Crystal, Space group, Theory, Result
rhombohedral ZnBiF6, "R-3, #148", r2SCAN, imaginary part of the dielectric constant due to interband transitions at 0.5 eV 0.00; imaginary part of the dielectric constant due to interband transitions at 0.75 eV 0.00; imaginary part of the dielectric constant due to interband transitions at 1 eV 0.00; imaginary part of the dielectric constant due to interband transitions at 1.25 eV 0.00; imaginary part of the dielectric constant due to interband transitions at 1.5 eV 0.00; imaginary part of the dielectric constant due to interband transitions at 2 eV 2.0
tetragonal ZnCu2Rh, "I-4m2, #119", r2SCAN, Rh-4d N(EF) per eV per Rh atom 0.62; Cu-3d N(EF) per eV per Cu atom 0.11; Zn-3d N(EF) per eV per Zn atom 0.013